DFT results

* Al10Fe2Th [Cmcm, no. 63]: r²SCAN DOS(EF) (with SOC) 0.21 per eV per atom
* Bi6AgIr [C2/m, no. 12]: r²SCAN+rVV10 DOS(EF) (with SOC) 0.42 per eV per atom